r2SCAN meta-GGA gives B2 Rh5 Sc3 (P4/mbm) a plasma energy ħω_p of 3.7 eV, a root-mean-square Fermi velocity of 0.45 ×10⁶ m/s, an Allen–Dynes logarithmically averaged phonon energy of 23 meV, a ħω̄_2 of 32 meV, a product λ⟨ω²⟩ of electron-phonon coupling strength and mean-square phonon energy of 240 meV² and a phonon energy ħω where cumulative λ(ω) reaches λ/2 of 21 meV.